First-principles data

- orthorhombic RuIrO4 (space group Cmmm, orthorhombic): r²SCAN R(450 nm) 19 %, R(550 nm) 23 %, R(633 nm) 40 %, R(650 nm) 42 %
- hexagonal Mg4Ir2InSn (space group P-6m2, hexagonal): r²SCAN R(450 nm) 40 %, R(550 nm) 51 %, R(633 nm) 57 %, R(650 nm) 56 %
- Sc4GeAsSe2 (space group P2/m): r²SCAN R(450 nm) 35 %, R(550 nm) 39 %, R(633 nm) 40 %, R(650 nm) 40 %
- cubic FeRuPtAl (space group F-43m, cubic): r²SCAN R(450 nm) 60 %, R(550 nm) 53 %, R(633 nm) 53 %, R(650 nm) 53 %